Computed values

When NbMnSi (P-62m) is calculated with PBEsol, the cell volume is 120.6 Å³ and the number of formula units Z is 3.

When CsCl-type SiRu (Pm-3m, No. 221) is calculated with PBEsol, the volume of the conventional unit cell is 24.64 Å³ and the number of atoms in the cell is 2.

When LuYAl2O6 (Imm2) is calculated with SevenNet-l3i5 (machine-learned potential), the unit cell volume is 205.6 Å³, the number of formula units Z is 2 and the volume per atom is 10.28 Å³.

We ran GFN1-xTB (tight binding) on trigonal SnC9Si6 (P3m1, No. 156) and found that its unit cell volume (16 atoms) is 173.1 Å³.

When monoclinic NiCoTi2Si2 (P21/m, No. 11) is calculated with PET-OMat-S (machine-learned potential), the unit cell volume (12 atoms) is 157.4 Å³.

When cubic AlMg6ScLi6P8 (F-43m, No. 216) is calculated with r2SCANh, the unit cell volume (88 atoms) is 1680 Å³.

We ran PET-OMat-S (machine-learned potential) on tetragonal GeS2 (I-42d, No. 122) and found that its unit cell volume (12 atoms) is 306.8 Å³.

When cubic In4PN3 (P-43m, No. 215) is calculated with PET-MAD-S 1.6 (machine-learned potential), the cell volume V (8 atoms) is 142.2 Å³.

We ran r2SCAN on triclinic SnK2Se3 (P-1, No. 2) and found that its cell volume V is 406.5 Å³, its number of formula units Z is 2 and its volume per atom is 33.88 Å³.

When tetragonal SnCd2Na2As (P4mm, No. 99) is calculated with r2SCAN, the cell volume is 151.0 Å³ and the number of atoms in the cell is 6.

When Fe5Rh2Pd2 (C2/m) is calculated with r2SCAN, the cell volume (18 atoms) is 241.0 Å³ and the volume per atom is 13.39 Å³.

We ran r2SCAN on orthorhombic Al6Au2Pd (Immm, No. 71) and found that its unit cell volume is 320.5 Å³ and its number of formula units Z is 2.

When Zn3Ga (R-3m) is calculated with PET-OMat-S (machine-learned potential), the volume of the unit cell (hexagonal axes) is 193.4 Å³ and the number of atoms in the cell is 12.

We ran PBE on cubic Al2MoKF6 (Fm-3m, No. 225) and found that its unit cell volume is 753.5 Å³, its number of formula units Z is 4 and its volume per atom is 18.84 Å³.

When orthorhombic AgCo (Cmmm, No. 65) is calculated with MACE-MPA-0 (machine-learned potential), the conventional cell volume is 59.38 Å³, the number of formula units Z is 2 and the volume per atom is 14.84 Å³.

When wurtzite SiGe (P63mc, No. 186) is calculated with rSCAN, the unit cell volume is 85.60 Å³ and the number of formula units Z is 2.

When monoclinic Ir2NiSi2 (C2/m, No. 12) is calculated with SevenNet-l3i5 (machine-learned potential), the volume of the unit cell is 138.8 Å³ and the number of formula units Z is 2.

We ran r2SCAN on SrAg2TeO6 (P21/c) and found that its conventional cell volume is 272.2 Å³ and its number of atoms in the cell is 20.

We ran MACE-MPA-0+D3(BJ) (machine-learned potential) on orthorhombic TiSi2O6 (C222, No. 21) and found that its volume of the conventional unit cell (Z = 2) is 282.9 Å³ and its volume per atom is 15.72 Å³.

When rhombohedral FeTlF6 (R-3, No. 148) is calculated with HSE06, the unit-cell volume (hexagonal axes) is 368.4 Å³ and the number of formula units Z is 3.

When monoclinic TaBiSrBaO6 (Cm, No. 8) is calculated with MACE-MPA-0 (machine-learned potential), the cell volume (20 atoms) is 316.3 Å³ and the volume per atom is 15.81 Å³.

We ran HSE06+D3 on γ-GaSe (R3m) and found that its unit cell volume (hexagonal axes, Z = 6) is 300.4 Å³.

When rhombohedral Hf2CaLi2N4 (R-3m, No. 166) is calculated with r2SCAN, the unit cell volume (hexagonal axes) is 304.3 Å³, the number of atoms in the cell is 27 and the volume per atom is 11.27 Å³.

When trigonal VMoC (P3m1, No. 156) is calculated with PET-OMat-S (machine-learned potential), the conventional cell volume (3 atoms) is 35.31 Å³ and the volume per atom is 11.77 Å³.

We ran r2SCAN on Pd12Au3Zn (P4/mmm) and found that its volume of the unit cell is 244.5 Å³ and its number of formula units Z is 1.

We ran LDA on tetragonal Co2NiGeSi2 (P4mm, No. 99) and found that its conventional cell volume is 65.58 Å³, its number of atoms in the cell is 6 and its volume per atom is 10.93 Å³.

When monoclinic Pb3Mg3S4Se2 (Cm, No. 8) is calculated with SevenNet-l3i5 (machine-learned potential), the unit cell volume (Z = 2) is 568.2 Å³ and the volume per atom is 23.67 Å³.

When Li24V8O31(O2) (Cm) is calculated with r2SCAN, the cell volume V is 1360 Å³ and the number of atoms in the cell is 130.

When sinoite (Si2ON2) is calculated with r2SCAN+D4, the cell volume V (Z = 4) is 235.2 Å³.

When cubic Mg2Ge is calculated with SCAN, the unit-cell volume (Z = 4) is 257.9 Å³ and the volume per atom is 21.49 Å³.

When monoclinic Zr6As2O (C2/m, No. 12) is calculated with r2SCAN, the conventional cell volume is 333.4 Å³ and the number of formula units Z is 2.

We ran r2SCAN on rhombohedral Ni15Co2Ca2 (R-3m, No. 166) and found that its cell volume (hexagonal axes, Z = 3) is 706.2 Å³ and its volume per atom is 12.39 Å³.